Calculated properties

## vanadium(IV) selenide (VSe<sub>2</sub>) (R3m), lattice parameters set to TaSe<sub>2</sub> values
PBEsol+DMFT results
electronic heat capacity coefficient γ: 16.533 mJ/(mol K²)

## SiSnO4 (P21/c)
PBEsol results
lowest optical phonon at the zone centre (negative if imaginary): 137.6 cm⁻¹
mean linear thermal expansion coefficient at 300 K: 5.309 10⁻⁶/K
mean Grüneisen parameter at 300 K: 1.207
heat capacity at constant pressure at 300 K: 101.64 J/(mol K)
entropy at 298.15 K: 82.74 J/(mol K)

## La<sub>3</sub>Pd<sub>2</sub>CuAl<sub>3</sub> (P-62m)
r²SCAN results
energy above hull: 0.0 meV/atom
cohesive energy: 4.55 eV/atom
states at Fermi level: 0.54 per eV per atom
unenhanced Sommerfeld coefficient: 11.52 mJ/(mol K²)
density: 6.54 g/cm³

## LaNi<sub>2</sub>Ga (P6<sub>3</sub>/mmc)
PBEsol+DMFT results
electronic heat capacity coefficient γ: 9.052 mJ/(mol K²)

## Zn<sub>3</sub>CoN (P4/mmm), +1% uniaxial strain parallel to [001]
PBEsol+DMFT results
electronic heat capacity coefficient γ: 9.540 mJ/(mol K²)

## PbHo5Te4 (lead holmium telluride) (#87)
r²SCAN+rVV10, harmonic, at constant volume results
harmonic heat capacity at 298 K by r2SCAN: 244 J/(mol K)

## Ti3Te5Se (R3)
PBEsol+DMFT results
electronic heat capacity coefficient γ: 11.421 mJ/(mol K²)

## ZrMo2SiC4 (P3m1), -1% biaxial strain in the (10-10) plane
PBEsol+DMFT results
electronic heat capacity coefficient γ: 6.512 mJ/(mol K²)

## InW2N5 (Pbam)
PET-MAD, harmonic, at constant volume, on a structure that the potential relaxed and DFT didn't results
harmonic heat capacity at 298 K by a learned potential: 147.2 J/(mol K)

## Y<sub>6</sub>Sb<sub>5</sub>Se (C2/m)
r²SCAN+rVV10 results
energy above hull: 0.0 meV/atom
cohesive energy: 5.09 eV/atom
states at Fermi level: 0.19 per eV per atom
unenhanced Sommerfeld coefficient: 5.3 mJ/(mol K²)
density: 5.91 g/cm³
formation energy with spin-orbit coupling: -1.531 eV/atom

## Mn<sub>2</sub>WGe (I4/mmm)
r²SCAN results
energy above hull: 238 meV/atom
cohesive energy: 4.47 eV/atom
states at Fermi level: 0.45 per eV per atom
unenhanced Sommerfeld coefficient: 4.24 mJ/(mol K²)
density: 10.73 g/cm³
formation energy with spin-orbit coupling: 0.115 eV/atom

## NiZrF6 (R-3)
r²SCAN+U results
isochoric heat capacity (50 K): 34.4 J/(mol K)
isochoric heat capacity (100 K): 86.4 J/(mol K)
isochoric heat capacity (200 K): 142.4 J/(mol K)
isochoric heat capacity (298 K): 167.2 J/(mol K)
isochoric heat capacity (600 K): 190.4 J/(mol K)
isochoric heat capacity (1000 K): 196.0 J/(mol K)

## Sc2PdPtGa4 (Amm2)
r²SCAN results
energy above hull: 1 meV/atom
cohesive energy: 4.52 eV/atom
states at Fermi level: 0.37 per eV per atom
unenhanced Sommerfeld coefficient: 7.04 mJ/(mol K²)
density: 8.28 g/cm³
formation energy with spin-orbit coupling: -0.868 eV/atom

## CaPtInSn (Cmc2<sub>1</sub>)
r²SCAN results
energy above hull: 0.0 meV/atom
cohesive energy: 4.17 eV/atom
states at Fermi level: 0.29 per eV per atom
unenhanced Sommerfeld coefficient: 2.68 mJ/(mol K²)
density: 8.60 g/cm³
formation energy with spin-orbit coupling: -0.804 eV/atom

## GeSi2P4 (P-42m)
r²SCAN results
energy above hull: 51 meV/atom
cohesive energy: 3.91 eV/atom
states at Fermi level: 0.009 per eV per atom
unenhanced Sommerfeld coefficient: 0.14 mJ/(mol K²)
density: 3.11 g/cm³

## MgCdGe<sub>2</sub>P<sub>4</sub> (I-4)
r²SCAN results
isochoric heat capacity (50 K): 43.2 J/(mol K)
isochoric heat capacity (100 K): 92.0 J/(mol K)
isochoric heat capacity (200 K): 152.8 J/(mol K)
isochoric heat capacity (298 K): 175.2 J/(mol K)
isochoric heat capacity (600 K): 192.8 J/(mol K)
isochoric heat capacity (1000 K): 196.8 J/(mol K)